{"compound": "Y2Ni12P7", "space_group": "#147", "method": "r2SCAN", "plasma frequency [eV]": 2.47, "rms Fermi velocity [×10⁵ m/s]": 2.36, "resistivity times mean free path [×10⁻¹⁶ Ω m²]": 20.7, "lowest plasma frequency [eV]": 1.86, "highest plasma frequency [eV]": 3.38, "resistivity times mean free path along best axis [×10⁻¹⁶ Ω m²]": 11.8}
{"compound": "AgV2S4", "space_group": "C2/m", "method": "r2SCAN", "plasma frequency [eV]": 1.42, "rms Fermi velocity [×10⁵ m/s]": 1.96, "resistivity times mean free path [×10⁻¹⁶ Ω m²]": 50.9, "lowest plasma frequency [eV]": 0.80, "highest plasma frequency [eV]": 1.79, "resistivity times mean free path along best axis [×10⁻¹⁶ Ω m²]": 30.8}
{"compound": "YbPdAuSi2", "space_group": "#119", "method": "r2SCAN", "plasma frequency [eV]": 4.90, "rms Fermi velocity [×10⁵ m/s]": 5.27, "resistivity times mean free path [×10⁻¹⁶ Ω m²]": 11.3, "lowest plasma frequency [eV]": 4.65, "highest plasma frequency [eV]": 5.35, "resistivity times mean free path along best axis [×10⁻¹⁶ Ω m²]": 8.66}
{"compound": "Th5Bi3", "space_group": "P63/mcm", "method": "r2SCAN+rVV10", "plasma frequency [eV]": 2.77, "rms Fermi velocity [×10⁵ m/s]": 2.73, "resistivity times mean free path [×10⁻¹⁶ Ω m²]": 21.1, "lowest plasma frequency [eV]": 2.14, "highest plasma frequency [eV]": 3.72, "resistivity times mean free path along best axis [×10⁻¹⁶ Ω m²]": 13.8}
{"compound": "CsRb4NaBi2", "space_group": "P-6m2", "method": "r2SCAN+rVV10", "plasma frequency [eV]": 0.54, "rms Fermi velocity [×10⁵ m/s]": 2.58, "resistivity times mean free path [×10⁻¹⁶ Ω m²]": 715}
{"compound": "hexagonal tantalum heminitride", "space_group": "#162", "method": "r2SCAN", "plasma frequency [eV]": 4.00, "rms Fermi velocity [×10⁵ m/s]": 5.28, "resistivity times mean free path [×10⁻¹⁶ Ω m²]": 16.7, "lowest plasma frequency [eV]": 3.25, "highest plasma frequency [eV]": 5.17, "resistivity times mean free path along best axis [×10⁻¹⁶ Ω m²]": 10.3}
{"compound": "LuFeC2", "space_group": "#38", "method": "r2SCAN", "plasma frequency [eV]": 3.33, "rms Fermi velocity [×10⁵ m/s]": 3.44, "resistivity times mean free path [×10⁻¹⁶ Ω m²]": 17.3, "lowest plasma frequency [eV]": 2.41, "highest plasma frequency [eV]": 4.20, "resistivity times mean free path along best axis [×10⁻¹⁶ Ω m²]": 12.3}
{"compound": "ScAu2Al2", "space_group": "#139", "method": "r2SCAN", "plasma frequency [eV]": 5.76, "rms Fermi velocity [×10⁵ m/s]": 6.41, "resistivity times mean free path [×10⁻¹⁶ Ω m²]": 10.4, "lowest plasma frequency [eV]": 4.66, "highest plasma frequency [eV]": 6.24, "resistivity times mean free path along best axis [×10⁻¹⁶ Ω m²]": 9.10}
{"compound": "Sr2MgAu4In3", "space_group": "P-4m2", "method": "r2SCAN", "plasma frequency [eV]": 4.69, "rms Fermi velocity [×10⁵ m/s]": 6.25, "resistivity times mean free path [×10⁻¹⁶ Ω m²]": 15.0, "lowest plasma frequency [eV]": 4.09, "highest plasma frequency [eV]": 4.96, "resistivity times mean free path along best axis [×10⁻¹⁶ Ω m²]": 13.0}
{"compound": "SrPtGe2", "space_group": "#63", "method": "r2SCAN", "plasma frequency [eV]": 4.54, "rms Fermi velocity [×10⁵ m/s]": 6.40, "resistivity times mean free path [×10⁻¹⁶ Ω m²]": 16.0, "lowest plasma frequency [eV]": 2.53, "highest plasma frequency [eV]": 5.70, "resistivity times mean free path along best axis [×10⁻¹⁶ Ω m²]": 10.3}
{"compound": "Y6Pt2N", "space_group": "#14", "method": "r2SCAN", "plasma frequency [eV]": 1.69, "rms Fermi velocity [×10⁵ m/s]": 1.58, "resistivity times mean free path [×10⁻¹⁶ Ω m²]": 29.5, "lowest plasma frequency [eV]": 1.58, "highest plasma frequency [eV]": 1.81, "resistivity times mean free path along best axis [×10⁻¹⁶ Ω m²]": 24.7}
{"compound": "ScPd9Bi2", "space_group": "#123", "method": "r2SCAN", "plasma frequency [eV]": 2.71, "rms Fermi velocity [×10⁵ m/s]": 3.58, "resistivity times mean free path [×10⁻¹⁶ Ω m²]": 26.6, "lowest plasma frequency [eV]": 2.04, "highest plasma frequency [eV]": 2.99, "resistivity times mean free path along best axis [×10⁻¹⁶ Ω m²]": 22.0}